Calculations on CuMg4O10V2 (C2) with HSE yield an average volume per atom of 10.7 A^3/atom.